Computed values

Task: estimate the r2SCAN meta-GGA result for LaNi$_2$S$_4$ (I4$_1$/a) (antiferromagnetic order between adjacent (001) planes) (remark: doubtful: the cells may differ in a second way, such as a distortion that only some of them made, so their differences needn't come from the stated change).
Answer: energy relative to the ferromagnetic start -1.74 meV per Ni atom